DFT results

Formula  Symmetry  Case  Functional  Gadolinium isomer shift δ_IS (rel. to source in SmPd3 matrix) [mm/s]  eQV_zz(Gd) [mm/s]  Electric field gradient (EFG) V_zz at gadolinium nuclei [×10²¹ V/m²]  Electric field gradient asymmetry η at the gadolinium nucleus
orthorhombic InZnGdSe3  Cmcm  155Gd Mössbauer spectrum  r2SCAN+rVV10  0.52  2.43  5.52  0.12